Simulation summary

tetragonal CoPt (001) on rhombohedral YOF (0001) | r2SCAN+rVV10 (remark: this method failed a lab check: work of separation) | work of separation (WoS): 0.65 J/m2
orthorhombic Bi₂TeO₆ (010) on cubic NaCl (100) | r2SCAN+rVV10 | work of separation (WoS): 0.659 J/m2 | minimum distance across the interface d_min: 2.28 angstrom | interface dipole potential: 1.58 eV
rhombohedral BaTiO₃ (112̄0) on tetragonal Ba₂CaWO₆ (112) | r2SCAN+rVV10 | work of separation (WoS): 2.57 J/m2 | minimum distance across the interface d_min: 1.88 angstrom | interface dipole potential: 0.486 eV
monoclinic HfSe₃ (001) on cubic ZnS (110) | r2SCAN+rVV10 | work of separation (WoS): 0.336 J/m2 | minimum distance across the interface d_min: 3.05 angstrom | interface dipole potential: -0.760 eV
cubic RbBr (100) on cubic CaO (100), lattice match 2 | r2SCAN+rVV10 | work of separation (WoS): 0.275 J/m2 | minimum distance across the interface d_min: 3.13 angstrom | interface dipole potential: -0.332 eV
monoclinic YTaO₄ (010) on rhombohedral Sb₂Te₃ (0001) | r2SCAN+rVV10 | work of separation (WoS): 0.339 J/m2 | minimum distance across the interface d_min: 3.18 angstrom | interface dipole potential: 0.262 eV
orthorhombic TiSi (210) on tetragonal SnO₂ (100) | r2SCAN+rVV10 (remark: this method failed a lab check: work of separation) | work of separation (WoS): 2.40 J/m2
P63mc InN(0001)A on P63mc CdS(10-10) | r2SCAN+rVV10 | work of separation (WoS): 1.21 J/m2 | minimum distance across the interface d_min: 2.19 angstrom
rhombohedral BiFeO₃ (112̄0) on cubic BaSnO₃ (110) | r2SCAN+rVV10 | work of separation (WoS): 2.67 J/m2 | minimum distance across the interface d_min: 2.07 angstrom | interface dipole potential: 0.0719 eV
cubic Mo (110) on cubic ScPt₃ (110) | r2SCAN+rVV10 | work of separation (WoS): 4.99 J/m2 | minimum distance across the interface d_min: 2.56 angstrom | contact potential difference: -0.30 eV
bilayer MoS2 | r2SCAN+rVV10 (remark: this method failed a lab check: work of separation) | reversible work of separation per unit interface area: 0.346 J/m2
tetragonal MgF₂ (110) on tetragonal AgAlSe₂ (101) | r2SCAN+rVV10 | work of separation (WoS): 0.768 J/m2 | minimum distance across the interface d_min: 1.83 angstrom | interface dipole potential: -0.876 eV
cubic CuAu₃ (110) on tetragonal Si₃Ge (112) [diamond structure (110)] | r2SCAN+rVV10 (remark: this method failed a lab check: work of separation) | work of separation (WoS): 2.72 J/m2
orthorhombic Ag₂SeO₄ (011) on cubic CdSe (110) | r2SCAN+rVV10 | work of separation (WoS): 0.70 J/m2 | minimum distance across the interface d_min: 2.32 angstrom | interface dipole potential: 0.04 eV
hexagonal Pt₂B (0001) on monoclinic ScAl₃N₄ (010) [wurtzite (11-20)], lattice match 2 | r2SCAN+rVV10 (remark: this method failed a lab check: work of separation) | work of separation (WoS): 2.24 J/m2
cubic ZnS (110) on monoclinic Ta₂O₅ (100) | r2SCAN+rVV10 | work of separation (WoS): 0.44 J/m2 | minimum distance across the interface d_min: 2.03 angstrom | interface dipole potential: 0.22 eV
P63mc AlN(10-10) on P-3m1 CaZn2As2(10-11) | r2SCAN+rVV10 | work of separation (WoS): 1.09 J/m2 | minimum distance across the interface d_min: 2.01 angstrom | interface dipole potential: 0.0951 eV
tetragonal AgGaS₂ (101) on rhombohedral GeTe (112̄0) | r2SCAN+rVV10 | work of separation (WoS): 0.60 J/m2 | minimum distance across the interface d_min: 2.43 angstrom | interface dipole potential: 0.14 eV
monoclinic La₂Si₂O₇ (001) on trigonal La₂O₃ (0001) | r2SCAN+rVV10 | work of separation (WoS): 1.22 J/m2 | minimum distance across the interface d_min: 2.17 angstrom | interface dipole potential: 0.47 eV
W (110) [Im3̄m] on cubic Gd₂O₃ (110) | r2SCAN+rVV10 (remark: this method failed a lab check: work of separation) | work of separation (WoS): 1.65 J/m2
Fm-3m Au(111) on C2/c Y2MoO6(110) | r2SCAN+rVV10 (remark: this method failed a lab check: work of separation) | work of separation (WoS): 0.366 J/m2
hexagonal Ru (0001) on hexagonal SrPd₅ (0001) | r2SCAN+rVV10 | work of separation (WoS): 4.26 J/m2 | minimum distance across the interface d_min: 2.69 angstrom | contact potential difference: 0.0467 eV
cubic CaTe (100) on cubic Si (110), lattice match 4 | r2SCAN+rVV10 | work of separation (WoS): 0.798 J/m2 | minimum distance across the interface d_min: 2.78 angstrom | interface dipole potential: -2.04 eV
cubic Rb₂PtCl₆ (100) on cubic TmN (100), lattice match 2 | r2SCAN+rVV10 | work of separation (WoS): 0.281 J/m2 | minimum distance across the interface d_min: 3.04 angstrom | interface dipole potential: 0.127 eV
Amm2 BaTiO3(100) on P63/mmc WS2(0001) | r2SCAN+rVV10 | work of separation (WoS): 0.554 J/m2 | minimum distance across the interface d_min: 3.44 angstrom
tetragonal NdOCl (001) on hexagonal MoSe₂ (0001) | r2SCAN+rVV10 | work of separation (WoS): 0.254 J/m2 | minimum distance across the interface d_min: 3.57 angstrom | interface dipole potential: -0.0210 eV
cubic LaH₂ (111) on cubic TiN (100) | r2SCAN+rVV10 | work of separation (WoS): 1.18 J/m2 | minimum distance across the interface d_min: 1.92 angstrom | contact potential difference: -0.25 eV
rhombohedral GaF₃ (101̄4) on rhombohedral AlF₃ (101̄4), lattice match 2 | r2SCAN+rVV10 | work of separation (WoS): 2.45 J/m2 | minimum distance across the interface d_min: 1.81 angstrom | interface dipole potential: -0.759 eV
Zn (0001) coating on baddeleyite-structured HfO₂ (1̄11) | r2SCAN+rVV10 (remark: this method failed a lab check: a work of adhesion's change between two substrates) | interfacial cleavage energy: 0.65 J/m2 | min(W_sep, 2γ_metal): 0.65 J/m2 | wetting angle θ: 82 °
TaN (101̄1) [P6̄m2] on trigonal Ag₂BaS₂ (0001) | r2SCAN+rVV10 (remark: this method failed a lab check: work of separation) | work of separation (WoS): 2.42 J/m2
tetragonal Sn (110) on tetragonal RuO₂ (100), lattice match 2 | r2SCAN+rVV10 | work of separation (WoS): 2.01 J/m2 | minimum distance across the interface d_min: 2.02 angstrom | contact potential difference: -1.59 eV
cubic BaO (100) on tetragonal ZnCN₂ (110) | r2SCAN+rVV10 | work of separation (WoS): 0.589 J/m2 | minimum distance across the interface d_min: 1.88 angstrom | interface dipole potential: -1.29 eV